According to r²SCAN, monoclinic AgCsO$_{3}$Ti [C2/c] has a hull distance of 44 meV atom⁻¹, a cohesive energy (E$_{coh}$) of 4.96 eV atom⁻¹ and a crystallographic density D$_{x}$ of 4.94 g/cm^3.
According to r²SCAN, the monoclinic hafnium carbodiimide (11$\bar{1}$) surface [C2/c] has a γ$_{surf}$ of 0.36 J/m².
According to r²SCAN, orthorhombic AgAlGa$_{3}$ [Pmma] has an energy width ΔE of the hyperbolic window of 0.00 eV and an average interband ε₂ between 800 and 2500 nm of 86.
At the r²SCAN+rVV10 level, Zn2InNbN4 [I-42m] shows a mean atomic volume of 13.1 Å^3/atom.
According to r²SCAN and r²SCAN+rVV10, HoAgTe2 [P-421m] has a static ε$_{r}$ of 17.6.
According to r²SCAN, La4Pt2Au [I41/amd] has a λ$_{dip}$ (reflectance) of 390 nm and a reflectance at the dip of 24 %.
According to r²SCAN, rhombohedral C$_{5}$ScTa$_{4}$ [R$\bar{3}$m] has a second-order elastic constant C$_{11}$ of 585 GPa, a second-order elastic constant C$_{12}$ of 150 GPa, a second-order elastic constant C$_{13}$ of 165 GPa, a second-order elastic constant C$_{33}$ of 550 GPa, a second-order elastic constant C$_{44}$ of 231 GPa and a second-order elastic constant C$_{14}$ of 32.2 GPa.
At the r²SCAN level, tetragonal MgP$_{2}$Pt$_{7}$Sn$_{2}$ [I4/mmm] shows a σ$_{abs}$/V for a small spherical nanoparticle in water at λ = 400–700 nm of 14 μm²/μm³ and a σ$_{abs}$/V for a small spherical nanoparticle in water at λ = 700–1350 nm of 5.2 μm²/μm³.